Within r²SCAN+rVV10, Mg₃NiSb [P6₃/m] (remark: the magnetic order is undecided) is found to have a total spin moment of 0.00 μB per formula unit.

MnVBi2 [P-3m1] was studied in DFT-LDA (remark: another spin order may be lower), where its total spin moment equals 5.00 μB per formula unit.

Within r2SCAN meta-GGA, Mn₂CuB₂ [Cmmm] is found to have a total spin moment of 0.00 μB per formula unit.

Within r²SCAN+rVV10, RaSbO₂I [Cmcm] is found to have a total spin moment of 0.00 μB per formula unit.

Within r²SCAN+D4, LiBiO₂ [C2/c] is found to have a total spin moment of 0.00 μB per formula unit.

Within r2SCAN meta-GGA, In3C2 [P2/m] is found to have a total spin moment of 0.00 μB per formula unit.

Bi₂VO₄ [P2/m] was studied in r²SCAN+U+rVV10 (remark: the magnetic order is undecided), where its total spin moment equals 1.25 μB per formula unit.

Within r²SCANh, Rb₂CdSiTe₂Se₂ [Fmm2] is found to have a total spin moment of 0.00 μB per formula unit.

Within r2SCAN meta-GGA, AgGa₅Se₄S₄ [P-4] is found to have a total spin moment of 0.00 μB per formula unit.

Within r2SCAN meta-GGA, YFeNi₃Pt [P-6m2] (remark: another spin order may be lower) is found to have a total spin moment of 4.39 μB per formula unit.

CoNi₂Li [P4/mmm] was studied in PBEsol+SOC (remark: another spin order may be lower), where its total spin moment equals 2.51 μB per formula unit.

Within r2SCAN meta-GGA, LiMn2TaO6 [P312] is found to have a total spin moment of 2.0 μB per formula unit.

Ti₃Zn₂Ge [P4/mmm] was studied in LAK (remark: another spin order may be lower), where its total spin moment equals 2.81 μB per formula unit.

Within r2SCAN meta-GGA, CoHfO₃ [R-3] (remark: other calculations of this phase find no net moment) is found to have a total spin moment of 3.0 μB per formula unit.

Within r²SCAN+rVV10, SmIrSb [Pnma] (remark: 4f moments left out) is found to have a total spin moment of 0.00 μB per formula unit.

Se₂S₃Cl₂ [C2] was studied in r²SCAN+D4, where its total spin moment equals 0.00 μB per formula unit.

Within DFT (PBE), SrPbRu₂O₆ [P4/mmm] (remark: another spin order may be lower) is found to have a total spin moment of 3.7 μB per formula unit.

Within r2SCAN meta-GGA, Sc₂Ge₅ [Cmmm] is found to have a total spin moment of 0.00 μB per formula unit.

Within DFT (PBEsol), Cs2Na3(CN2)2(N3) [Fmm2] is found to have a total spin moment of 0.00 μB per formula unit.

Fe₃Ir [P4/mmm] was studied in WC, where its total spin moment equals 8.59 μB per formula unit.

Li₂PdAu [Fm-3m] was studied in r2SCAN meta-GGA, where its total spin moment equals 0.00 μB per formula unit.

NaLuNi6O8 [P1] was studied in PBE+U (remark: another spin order may be lower), where its total spin moment equals 6.53 μB per formula unit.

Within rev-vdW-DF2, Se₅S [C2/c] is found to have a total spin moment of 0.00 μB per formula unit.

Within DFT-LDA, WReSe₃Te [P3m1] is found to have a total spin moment of 0.00 μB per formula unit.

Within r²SCAN+rVV10, chalcostibite-type CuSbSe₂ is found to have a total spin moment of 0.00 μB per formula unit.

Within r²SCAN+rVV10, LaSiTe₃ [R-3] is found to have a total spin moment of 0.00 μB per formula unit.

Within r²SCAN+rVV10, SbAs₃Se₆ [Cm] is found to have a total spin moment of 0.00 μB per formula unit.

Pa3Al [Pm-3m] was studied in r2SCAN meta-GGA, where its total spin moment equals 0.00 μB per formula unit.

Within r²SCAN+rVV10, SnTaS₃ [P-1] (remark: the magnetic order is undecided) is found to have a total spin moment of 0.14 μB per formula unit.

Within rev-vdW-DF2, K₃MgCuBiO₆ [C2] (remark: another spin order may be lower) is found to have a total spin moment of 0.99 μB per formula unit.

Mg2Si5N8 [Cc] was studied in r2SCAN meta-GGA, where its total spin moment equals 0.00 μB per formula unit.

Within vdW-DF2, TlCdCrF₆ [P312] (remark: another spin order may be lower) is found to have a total spin moment of 3.00 μB per formula unit.